Simulation summary

compound, symmetry, functional, remark, net magnetic moment [μB per formula unit]
CaCu2TiO4, P2/c, DFT-r2SCAN, -, 0.00
InAlSe2S, R3m, DFT-r2SCAN, -, 0.00
YbBr2, Fm-3m, DFT-r2SCAN, -, 0.00
Fe2Si, P-3m1, TM, other calculations of this phase find no net moment, 2.00
LiCrV6O8, C2/m, r2SCAN+U, -, 0.00
BaMg2In2N4, P42/n, DFT-r2SCAN, -, 0.00
SrIr3Ge3, I4/mmm, DFT-r2SCAN, -, 0.00
K2NiF4-type K2ZnF4, -, r2SCAN+rVV10, -, 0.00
Sc2IrCo, Fm-3m, BEEF-vdW, -, 0.34
TaVFe, Amm2, DFT-PBE, another spin order may be lower, 0.59
FeSbO4, Cmmm, DFT-PBEsol, doubtful: it relaxed to a cell whose proportions differ from the given one's by over 8%; other calculations of this phase find no net moment, 4.47
NaNb6O5(BO3)2, P-3m1, DFT-r2SCAN, -, 0.00